DFT results

According to r2SCAN+U, monoclinic CrPb₂F₇ (P2₁/c, No. 14) has a vibrational entropy (50 K) of 44 J/(mol K), a vibrational entropy (100 K) of 110 J/(mol K), a vibrational entropy (200 K) of 222 J/(mol K), a vibrational entropy (298 K) of 304 J/(mol K), a vibrational entropy (600 K) of 465 J/(mol K) and a vibrational entropy (1000 K) of 590 J/(mol K). At the r2SCAN+U level, rhombohedral Ni₄MgO₈ (R3̄m, No. 166) shows a vibrational entropy (50 K) of 5 J/(mol K), a vibrational entropy (100 K) of 27 J/(mol K), a vibrational entropy (200 K) of 96 J/(mol K), a vibrational entropy (298 K) of 172 J/(mol K), a vibrational entropy (600 K) of 355 J/(mol K) and a vibrational entropy (1000 K) of 511 J/(mol K). According to r2SCAN, triclinic Bi₂La₄O₉ (P1, No. 1) has a vibrational entropy (50 K) of 51 J/(mol K), a vibrational entropy (100 K) of 141 J/(mol K), a vibrational entropy (200 K) of 298 J/(mol K), a vibrational entropy (298 K) of 418 J/(mol K), a vibrational entropy (600 K) of 658 J/(mol K) and a vibrational entropy (1000 K) of 846 J/(mol K). According to r2SCAN+rVV10, cubic barium chloride (BaCl2) (Fm3̄m, No. 225) has a vibrational entropy (50 K) of 16.8 J/(mol K), a vibrational entropy (100 K) of 47.7 J/(mol K), a vibrational entropy (200 K) of 92.1 J/(mol K), a vibrational entropy (298 K) of 120.3 J/(mol K), a vibrational entropy (600 K) of 171.9 J/(mol K) and a vibrational entropy (1000 K) of 209.7 J/(mol K). In experiments on BaCl2 (Pnma), the standard entropy is 123.68 J/(mol K). According to r2SCAN, rhombohedral HgK₃Rb₃F₈ (R3̄m, No. 166) has a vibrational entropy (50 K) of 74 J/(mol K), a vibrational entropy (100 K) of 204 J/(mol K), a vibrational entropy (200 K) of 410 J/(mol K), a vibrational entropy (298 K) of 546 J/(mol K), a vibrational entropy (600 K) of 801 J/(mol K) and a vibrational entropy (1000 K) of 990 J/(mol K). At the r2SCAN+U level, hexagonal SnCrO₂ (P6₃/mmc, No. 194) shows a vibrational entropy (50 K) of 7.6 J/(mol K), a vibrational entropy (100 K) of 23.6 J/(mol K), a vibrational entropy (200 K) of 56.8 J/(mol K), a vibrational entropy (298 K) of 85.6 J/(mol K), a vibrational entropy (600 K) of 147.2 J/(mol K) and a vibrational entropy (1000 K) of 196.4 J/(mol K). At the r2SCAN level, orthorhombic RhPt₂CuO₆ (Cmmm, No. 65) shows a vibrational entropy (50 K) of 12 J/(mol K), a vibrational entropy (100 K) of 46 J/(mol K), a vibrational entropy (200 K) of 122 J/(mol K), a vibrational entropy (298 K) of 188 J/(mol K), a vibrational entropy (600 K) of 335 J/(mol K) and a vibrational entropy (1000 K) of 456 J/(mol K). At the r2SCAN+U+rVV10 level, Sr3Fe2O5Br2 (I4/mmm) shows a vibrational entropy (50 K) of 31 J/(mol K), a vibrational entropy (100 K) of 104 J/(mol K), a vibrational entropy (200 K) of 234 J/(mol K), a vibrational entropy (298 K) of 330 J/(mol K), a vibrational entropy (600 K) of 522 J/(mol K) and a vibrational entropy (1000 K) of 671 J/(mol K). At the r2SCAN level, triclinic SnZnP₂O₇ (P1̄, No. 2) shows a vibrational entropy (50 K) of 25 J/(mol K), a vibrational entropy (100 K) of 69 J/(mol K), a vibrational entropy (200 K) of 151 J/(mol K), a vibrational entropy (298 K) of 217 J/(mol K), a vibrational entropy (600 K) of 366 J/(mol K) and a vibrational entropy (1000 K) of 494 J/(mol K). According to r2SCAN+rVV10, BiIn2SbTe4 (P2/m) has a vibrational entropy (50 K) of 93.6 J/(mol K), a vibrational entropy (100 K) of 204.8 J/(mol K), a vibrational entropy (200 K) of 335.2 J/(mol K), a vibrational entropy (298 K) of 412.8 J/(mol K), a vibrational entropy (600 K) of 552.0 J/(mol K) and a vibrational entropy (1000 K) of 653.6 J/(mol K). According to r2SCAN+rVV10, SiTe (Cmc21) has a vibrational entropy (50 K) of 12.2 J/(mol K), a vibrational entropy (100 K) of 28.0 J/(mol K), a vibrational entropy (200 K) of 51.6 J/(mol K), a vibrational entropy (298 K) of 68.4 J/(mol K), a vibrational entropy (600 K) of 101.2 J/(mol K) and a vibrational entropy (1000 K) of 126.2 J/(mol K). At the r2SCAN level, tetragonal Ru₂CuO₆ (P4₂/mnm, No. 136) shows a vibrational entropy (50 K) of 5.4 J/(mol K), a vibrational entropy (100 K) of 29.7 J/(mol K), a vibrational entropy (200 K) of 94.5 J/(mol K), a vibrational entropy (298 K) of 154.8 J/(mol K), a vibrational entropy (600 K) of 288.9 J/(mol K) and a vibrational entropy (1000 K) of 397.8 J/(mol K).